Formula  Symmetry  Functional  Remark  Result
AuCu3Pt  #15  r2SCAN meta-GGA  -  formation enthalpy -0.11 eV/atom
BiLuO4  #14  r2SCAN meta-GGA  elastically unstable  elastic stiffness constant C44 59.8 GPa; elastic stiffness constant C55 60.8 GPa; elastic stiffness constant C66 -11.5 GPa; elastic stiffness constant C15 38.2 GPa; elastic stiffness constant C25 32.5 GPa; elastic stiffness constant C35 20.2 GPa